1. B4 Na1 O12 Sr4 Y1 (P2/m, No. 10): r2SCAN+U, at the ground state's structure estimated energy separation from the Ce³⁺ 5d state to the conduction band minimum 0.97 eV